* SiO2(101) (P41212)/Ar(111) heterointerface: r2SCAN+rVV10 with HSE06 band edges VBM of SiO2 relative to Ar 0.30 eV, CBM of SiO2 relative to Ar -2.56 eV
* F-43m TaRuSb(100) on Pm-3m SrTiO3(100): r2SCAN+rVV10 with HSE06 band edges VBM of TaRuSb relative to SrTiO3 2.72 eV, CBM of TaRuSb relative to SrTiO3 0.64 eV
* AlP(100)/CuSbS2(001) heterointerface: r2SCAN+rVV10 with HSE06 band edges VBM of AlP relative to CuSbS2 -0.23 eV, CBM of AlP relative to CuSbS2 0.39 eV
* RbAgO(110)/Ta3N5(001) heterointerface: r2SCAN+rVV10 with HSE06 band edges VBM of RbAgO relative to Ta3N5 -1.91 eV, CBM of RbAgO relative to Ta3N5 -1.27 eV
* cubic CdSe(110)/GeS(100) heterointerface: r2SCAN+rVV10 with HSE06 band edges VBM of CdSe relative to GeS -0.82 eV, CBM of CdSe relative to GeS -1.12 eV
* Fm-3m Li2S(111) on R-3c AlF3(01-12): r2SCAN+rVV10 with HSE06 band edges VBM of Li2S relative to AlF3 8.28 eV, CBM of Li2S relative to AlF3 1.86 eV
* cubic CdS(110)/ZnSnAs2(110) heterointerface: HSE06 (remark: not checked against measurements) VBM of CdS relative to ZnSnAs2 -1.44 eV, CBM of CdS relative to ZnSnAs2 0.00 eV
* RbSmSe2(11-20)/In4Sn3O12(001) heterointerface: r2SCAN+rVV10 with HSE06 band edges (remark: 4f levels left out) VBM of RbSmSe2 relative to In4Sn3O12 2.64 eV, CBM of RbSmSe2 relative to In4Sn3O12 2.37 eV